SrSeO4 (space group P21/c) was studied in DFT-PBEsol, where its E_form equals -1.76 eV/atom. In the lab, SrSeO4 (P21/c) shows a formation enthalpy of -1.974 eV/atom (298 K).
ZnPSeS2 (space group C2/m, monoclinic) (at 300 K) was studied in r²SCAN+rVV10, where its upper cut-off frequency enclosing 50% of the integrated spectral thermal conductivity κ(ω) for 100 nm grains equals 40 cm⁻¹ and its upper cut-off frequency enclosing 90% of the integrated spectral thermal conductivity κ(ω) for 100 nm grains equals 112 cm⁻¹.